| formula | space group | functional | result |
|---|---|---|---|
| kuksite (Pb3Zn3(TeO6)(PO4)2) | - | r2SCAN | zz component of the P electric-field-gradient tensor in its principal axis system -1.69 ×10²¹ V/m²; EFG asymmetry (P) 0.00; zz component of the Te electric-field-gradient tensor in its principal axis system 0.171 ×10²¹ V/m²; EFG asymmetry (Te) 0.00 |
| CaRh6SiSb3 | P-6m2, no. 187 | r2SCAN | zz component of the Ca electric-field-gradient tensor in its principal axis system -0.76 ×10²¹ V/m²; EFG asymmetry (Ca) 0.00; size of the Ca NMR quadrupolar coupling CQ 0.749 MHz; highest nuclear quadrupole resonance frequency of calcium 0.160 MHz; zz component of the Si electric-field-gradient tensor in its principal axis system -0.45 ×10²¹ V/m²; EFG asymmetry (Si) 0.00 |